[r2SCAN+rVV10] K₃NpSe₄ (space group P2/c, #13): energy above hull = 55 meV/atom, cohesive energy = 3.76 eV/atom, density = 4.43 g/cm³, formation energy with spin-orbit coupling = -1.458 eV/atom
[r²SCAN] Na₃AcO₃ (space group Pm3̄m, #221): energy above hull = 41 meV/atom, cohesive energy = 4.32 eV/atom, density = 4.59 g/cm³, formation energy with spin-orbit coupling = -2.139 eV/atom
[r2SCAN+rVV10] BaScPt (space group P4/nmm, #129): energy above hull = 56 meV/atom, cohesive energy = 5.00 eV/atom, density = 6.81 g/cm³, formation energy with spin-orbit coupling = -0.803 eV/atom
[r2SCAN+U] β-KCeF₄: energy above hull = 0.0 meV/atom, density = 4.56 g/cm³